First-principles data

## orthorhombic Fe₃Ni in Immm
r2SCAN results
R(450 nm): 51 %
R(550 nm): 53 %
R(633 nm): 58 %
R(650 nm): 60 %